Simulation summary

r2SCAN+rVV10 with HSE06 band edges gives a substitutional S impurity at the Cl site in AuCl (I4_1/amd) (at the chemical potentials of the host's decomposition phases) a formation energy E_f of the defect with charge +1 for a Fermi level at the top of the valence band of 1.67 eV, a formation energy E_f of the defect with charge 0 for a Fermi level at the top of the valence band of 0.76 eV and a formation energy E_f of the defect with charge -1 for a Fermi level at the top of the valence band of 1.83 eV.
r2SCAN with HSE06 band edges gives a substitutional C impurity at the N site in La3ONS2 (C2/m) (in the growth limit that most favours this defect) a formation energy E_f of the defect with charge +1 for a Fermi level at the top of the valence band of 1.16 eV, a formation energy E_f of the defect with charge 0 for a Fermi level at the top of the valence band of 2.29 eV and a formation energy E_f of the defect with charge -1 for a Fermi level at the top of the valence band of 4.14 eV.
r2SCAN with HSE06 band edges gives Na on Cd's site in Na6CdCl8 (Fm-3m) (in the growth that favours it most) (remark: further charges may be stable) a formation energy E_f of the defect with charge 0 for a Fermi level at the top of the valence band of 1.48 eV and a formation energy E_f of the defect with charge -1 for a Fermi level at the top of the valence band of 3.28 eV.
r2SCAN with HSE06 band edges predicts that As vacancy in CdSiAsP (I212121) (in the growth that favours it most) (remark: further charges may be stable) has a formation energy E_f of the defect with charge -3 for a Fermi level at the top of the valence band of 7.18 eV.
r2SCAN with HSE06 band edges gives La on Ca's site in CaLu2O4 (Pnma) (in the growth that favours it most) (remark: further charges may be stable) a formation energy E_f of the defect with charge +1 for a Fermi level at the top of the valence band of -4.25 eV.
r2SCAN with HSE06 band edges predicts that the P vacancy in HgP2 (P4_32_12) (8b (0.02 0.02 0.63), allowed μi giving the lowest defect E_form) (remark: further charges may be stable) has a formation energy E_f of the defect with charge 0 for a Fermi level at the top of the valence band of 1.70 eV and a formation energy E_f of the defect with charge -1 for a Fermi level at the top of the valence band of 2.44 eV.
r2SCAN with HSE06 band edges gives the S vacancy in Cu2ZnSiTeS3 (Cm) (Wyckoff position 2a at (0.86, 0, 0.71), chemical potentials most favourable to the defect) (remark: further charges may be stable) a formation energy E_f of the defect with charge 0 for a Fermi level at the top of the valence band of 1.53 eV.
r2SCAN with HSE06 band edges gives a substitutional Cl impurity at the O site in Sc2(SeO3)2(SeO4) (P2_1/c) (Wyckoff position 4e at (0.23, 0.53, 0.48), chemical potentials fixed by the host's decomposition products) a formation energy E_f of the defect with charge +1 for a Fermi level at the top of the valence band of -0.09 eV, a formation energy E_f of the defect with charge 0 for a Fermi level at the top of the valence band of 2.44 eV and a formation energy E_f of the defect with charge -1 for a Fermi level at the top of the valence band of 5.87 eV.
r2SCAN with HSE06 band edges predicts that a substitutional Fe impurity at the Ga site in ordered Ga0.25Al0.75N (Cm) (in the growth limit that most favours this defect) has a formation energy E_f of the defect with charge +3 for a Fermi level at the top of the valence band of 0.28 eV, a formation energy E_f of the defect with charge +2 for a Fermi level at the top of the valence band of 0.16 eV, a formation energy E_f of the defect with charge +1 for a Fermi level at the top of the valence band of 0.47 eV, a formation energy E_f of the defect with charge 0 for a Fermi level at the top of the valence band of 1.39 eV, a formation energy E_f of the defect with charge -1 for a Fermi level at the top of the valence band of 5.03 eV and a formation energy E_f of the defect with charge -2 for a Fermi level at the top of the valence band of 10.49 eV.
r2SCAN+rVV10 with HSE06 band edges gives I on Te's site in BaCa5Te6 (C2/m) (site 8j at 0.24 0.33 0.74, in the growth that favours it most) (remark: further charges may be stable) a formation energy E_f of the defect with charge +1 for a Fermi level at the top of the valence band of -1.90 eV and a formation energy E_f of the defect with charge 0 for a Fermi level at the top of the valence band of 0.32 eV.
r2SCAN+rVV10 with HSE06 band edges gives Se on Cd's site in Cd4Te3Se (P-43m) (in the growth that favours it most) a formation energy E_f of the defect with charge +2 for a Fermi level at the top of the valence band of 1.59 eV, a formation energy E_f of the defect with charge +1 for a Fermi level at the top of the valence band of 1.57 eV, a formation energy E_f of the defect with charge 0 for a Fermi level at the top of the valence band of 1.76 eV, a formation energy E_f of the defect with charge -1 for a Fermi level at the top of the valence band of 3.27 eV and a formation energy E_f of the defect with charge -2 for a Fermi level at the top of the valence band of 4.47 eV.
r2SCAN+rVV10 with HSE06 band edges predicts that interstitial H in AgCu2NbSe4 (P-42m) (in the growth that favours it most) has a formation energy E_f of the defect with charge +1 for a Fermi level at the top of the valence band of 1.18 eV and a formation energy E_f of the defect with charge -1 for a Fermi level at the top of the valence band of 3.32 eV.
r2SCAN with HSE06 band edges predicts that a substitutional Li impurity at the Cd site in CdGaAsS (R3m) (in the growth limit that most favours this defect) (remark: further charges may be stable) has a formation energy E_f of the defect with charge 0 for a Fermi level at the top of the valence band of 0.95 eV and a formation energy E_f of the defect with charge -1 for a Fermi level at the top of the valence band of 1.17 eV.
r2SCAN with HSE06 band edges predicts that the N vacancy in wurtzite-derived Mg2PN3 (8b (0.14 0.2 0.55), allowed μi giving the lowest defect E_form) (remark: further charges may be stable) has a formation energy E_f of the defect with charge +3 for a Fermi level at the top of the valence band of -0.10 eV, a formation energy E_f of the defect with charge +2 for a Fermi level at the top of the valence band of -0.23 eV, a formation energy E_f of the defect with charge +1 for a Fermi level at the top of the valence band of 0.01 eV, a formation energy E_f of the defect with charge 0 for a Fermi level at the top of the valence band of 3.30 eV, a formation energy E_f of the defect with charge -1 for a Fermi level at the top of the valence band of 7.43 eV and a formation energy E_f of the defect with charge -2 for a Fermi level at the top of the valence band of 11.85 eV.
r2SCAN with HSE06 band edges predicts that the Si vacancy in CaMg3SiN4 (I4_1/a) (in the growth limit that most favours this defect) (remark: further charges may be stable) has a formation energy E_f of the defect with charge -2 for a Fermi level at the top of the valence band of 10.89 eV, a formation energy E_f of the defect with charge -3 for a Fermi level at the top of the valence band of 12.93 eV and a formation energy E_f of the defect with charge -4 for a Fermi level at the top of the valence band of 15.54 eV.
r2SCAN+rVV10 with HSE06 band edges predicts that Al vacancy in Al4SnSe7 (Pc) (site 2a at 0.5 0.07 0.0, in the growth that favours it most) has a formation energy E_f of the defect with charge +3 for a Fermi level at the top of the valence band of 1.53 eV, a formation energy E_f of the defect with charge +2 for a Fermi level at the top of the valence band of 1.83 eV, a formation energy E_f of the defect with charge -1 for a Fermi level at the top of the valence band of 3.19 eV, a formation energy E_f of the defect with charge -2 for a Fermi level at the top of the valence band of 4.47 eV and a formation energy E_f of the defect with charge -3 for a Fermi level at the top of the valence band of 6.41 eV.